We ran harmonic phonons (r2SCAN+U, with PBEsol+U's Born charges) on Li2VO3 (space group C2/m) and found that its lowest optical phonon frequency at Γ from r2SCAN+U (negative if imaginary) is 137 cm-1, its max. phonon frequency at q = 0 (r2SCAN+U, without NAC) is 838 cm-1, its lowest phonon frequency at cell-doubling wave vectors (r2SCAN+U, negative if imaginary) is 77 cm-1, its largest imaginary phonon frequency (r2SCAN+U, reported as negative, 0 if none) is 0 cm-1, its highest r2SCAN+U phonon frequency is 907 cm-1 and its average phonon frequency (r2SCAN+U) is 398 cm-1. When Cu₃PdNbS₄ (space group No. 111) is calculated with PBE, the magnetic moment is 0.0 μ_B/atom.